## Pd7P3 (R-3)
r2SCAN meta-GGA results
interband ε2 (3 eV): 9.7
interband ε2 (5 eV): 7.8

## Nb2WRh9 (P4/mmm)
r2SCAN meta-GGA results
interband ε2 (3 eV): 35
interband ε2 (5 eV): 8.5